DFT results

ordered TaPtAl0.5In0.5 (P-4m2) was studied in MS1, where its formation enthalpy equals -0.62 eV/atom.

NbCsOBrCl3 (P1) (using the CsVOBrCl3 cell parameters) was studied in TPSS, where its computed bandgap energy equals 2.13 eV.